{"compound": "Gd2SrO4(100) surface", "space_group": "Pnma, orthorhombic", "system": "top layer a half layer of Sr, then O, O and Gd", "method": "r2SCAN", "calculated gap at face [eV]": 2.91}
{"compound": "VKP2S7", "space_group": "C2, monoclinic", "method": "r²SCAN and HSE06", "elastic constant (C44) [GPa]": 4.5, "elastic constant (C55) [GPa]": 6.2, "elastic constant (C66) [GPa]": 17.4, "elastic constant (C15) [GPa]": 4.1, "elastic constant (C25) [GPa]": -2.4, "elastic constant (C35) [GPa]": 0.4}
{"compound": "MoZnTeO6", "space_group": "P2_12_12, orthorhombic", "system": "substitutional fluorine on the oxygen site, Wyckoff 4c, x = 0.22, y = 0.67, z = 0.11, in the chemical potential limit that most favors the defect", "method": "r²SCAN+rVV10 with HSE06 band edges", "formation energy with Fermi level at valence band top (charge +1) [eV]": -1.85, "formation energy with Fermi level at valence band top (charge 0) [eV]": 1.47, "formation energy with Fermi level at valence band top (charge -1) [eV]": 4.82}
{"compound": "OsMg2Li3O6", "space_group": "C2/m, monoclinic", "method": "r2SCAN", "sizes of spin moments (with spin-orbit coupling, Os) [μB]": 1.37}